DFT results

According to r2SCAN, MnGeN2 in P63/mmc has a lowest zone-centre optic mode frequency (negative when imaginary) of 65.88 1/cm.
At the r2SCAN level, HgGe2Sn2Te5 in Imm2, orthorhombic shows a lowest zone-centre optic mode frequency (negative when imaginary) of -85.57 1/cm.
At the r2SCAN+D3(BJ) level, MgZnI3Br in P1, triclinic shows a lowest zone-centre optic mode frequency (negative when imaginary) of 41.60 1/cm.
At the r2SCAN level, Ta2NbCN2 in Pm, monoclinic (+1.5% shear strain between [100] and [010]) shows a lowest zone-centre optic mode frequency (negative when imaginary) of 132.2 1/cm.
According to r2SCAN, HgZn4SSe4 in R3m (+1% biaxial strain in the (10-10) plane, other dimensions held) has a lowest zone-centre optic mode frequency (negative when imaginary) of 23.40 1/cm.
At the r2SCAN+D3(BJ) level, beta-beryllium oxide (+4.5% biaxial strain in the (110) plane, other dimensions held) shows a lowest zone-centre optic mode frequency (negative when imaginary) of 205.1 1/cm, a one-third of the trace of the high-frequency dielectric tensor of 2.902 and an orientationally averaged refractive index in the long-wavelength limit of 1.704. In experiments on unstrained BeO (phase not stated), the refractive index is 1.73 (at 589 nm, single value). In experiments on unstrained BeO (wurtzite, P63mc), the electronic permittivity is 2.95.
According to PBEsol, LaPtIn3 in I4mm, tetragonal (-1% biaxial strain in the (001) plane) has a lowest zone-centre optic mode frequency (negative when imaginary) of 37.47 1/cm.
At the r2SCAN level, ZrRh2Li in P4/mmm shows a lowest zone-centre optic mode frequency (negative when imaginary) of 120.2 1/cm.
According to r2SCAN, Au3PS4 in Pmn21, orthorhombic (remark: doubtful: it relaxed to a cell whose proportions differ from the given one's by over 8%) has a lowest zone-centre optic mode frequency (negative when imaginary) of -54.80 1/cm.
At the PBEsol level, Ti5Te in C2/m, monoclinic (on the lattice of Zr5Te) shows a lowest zone-centre optic mode frequency (negative when imaginary) of 54.28 1/cm.
According to PBEsol+D3, KMg4As3 in R-3m, rhombohedral (on the lattice of KMg4Sb3) has a lowest zone-centre optic mode frequency (negative when imaginary) of 62.59 1/cm.
According to r2SCAN, 6H-SiC in P63mc (at 5 GPa) has a lowest zone-centre optic mode frequency (negative when imaginary) of 147.8 1/cm, a direction-averaged lattice contribution to the thermal conductivity at room temperature of 406.6 W/(m K), a κL perpendicular to c at room temperature of 460.1 W/(m K), a c-axis lattice thermal conductivity at room temperature of 299.6 W/(m K) and an average lattice thermal conductivity of the isotopically pure crystal at room temperature of 465.1 W/(m K). In the lab, SiC (6H, P63mc) at ambient pressure shows a thermal conductivity of 4.9 W/(cm K) (300 K), a thermal conductivity of 4.9 W/(cm K) (in the basal plane, 298 K) and a thermal conductivity of 273 W/(m K) (single crystal, along c, 300 K, semi-insulating).
At the r2SCAN+D4 level, K2NiF4-type dicalcium silicate in I4/mmm, tetragonal (+2.4% uniaxial strain along [110]) shows a lowest zone-centre optic mode frequency (negative when imaginary) of 184.8 1/cm, a one-third of the trace of the high-frequency dielectric tensor of 3.497 and an orientationally averaged refractive index in the long-wavelength limit of 1.870. Experiment gives unstrained Ca2SiO4 (larnite) a refractive index of 1.715 (at 589 nm, single tabulated value).
According to LDA, SnTiCl6 in Fm-3m, cubic has a lowest zone-centre optic mode frequency (negative when imaginary) of -54.63 1/cm.
According to rVV10, TiS2 in R3m (on the lattice of TiSe2) has a lowest zone-centre optic mode frequency (negative when imaginary) of -56.44 1/cm.
According to PBEsol, HfZrNiCo in F-43m has a lowest zone-centre optic mode frequency (negative when imaginary) of 81.50 1/cm.